MnO<sub>8</sub>PbSe<sub>2</sub> in #155 by HSE -> highest Mn on-site moment magnitude within atom-centered spheres 4.33 Bohr magnetons
C<sub>20</sub>H<sub>24</sub>CuN<sub>2</sub>O<sub>4</sub> in #2 by HSE -> highest Cu on-site moment magnitude within atom-centered spheres 0.72 Bohr magnetons
Cs<sub>3</sub>F<sub>7</sub>La in #8 by HSE -> highest F on-site moment magnitude within atom-centered spheres 0.55 Bohr magnetons
Ba4Fe2PtO10 in Cmce by HSE -> highest Fe on-site moment magnitude within atom-centered spheres 3.38 Bohr magnetons, highest O on-site moment magnitude within atom-centered spheres 0.10 Bohr magnetons
Cu<sub>2</sub>IrNa<sub>3</sub>O<sub>6</sub> in #12 by HSE -> highest Cu on-site moment magnitude within atom-centered spheres 0.91 Bohr magnetons, highest Ir on-site moment magnitude within atom-centered spheres 0.41 Bohr magnetons, highest O on-site moment magnitude within atom-centered spheres 0.30 Bohr magnetons
FO<sub>3</sub>V<sub>2</sub> in #38 by HSE -> highest V on-site moment magnitude within atom-centered spheres 1.50 Bohr magnetons
Cl<sub>6</sub>NaTiTl<sub>2</sub> in #2 by HSE -> highest Ti on-site moment magnitude within atom-centered spheres 0.82 Bohr magnetons
Br<sub>8</sub>Co<sub>2</sub>K<sub>3</sub> in #166 by HSE -> highest Co on-site moment magnitude within atom-centered spheres 2.50 Bohr magnetons
As<sub>2</sub>K<sub>4</sub>PdPt in #12 by HSE -> highest Pt on-site moment magnitude within atom-centered spheres 0.23 Bohr magnetons, highest As on-site moment magnitude within atom-centered spheres 0.12 Bohr magnetons
Ca6TaO8 in Fm-3m by HSE -> highest Ta on-site moment magnitude within atom-centered spheres 0.34 Bohr magnetons
Fr3Ce(PO4)2 in P-3m1 by HSE -> highest Ce on-site moment magnitude within atom-centered spheres 0.94 Bohr magnetons
Ba<sub>4</sub>NiO<sub>12</sub>Os<sub>2</sub> in #166 by HSE -> highest Ni on-site moment magnitude within atom-centered spheres 1.75 Bohr magnetons, highest Os on-site moment magnitude within atom-centered spheres 0.42 Bohr magnetons, highest O on-site moment magnitude within atom-centered spheres 0.11 Bohr magnetons